1. AlGa₃O₁₂Y₄ in P1̄: DFT-HSE06 unit cell volume (20 atoms) 214.9 Å³, volume per atom 10.75 Å³
2. BaO₆PbW in P312: DFT-r2SCAN unit cell volume (Z = 1) 148.5 Å³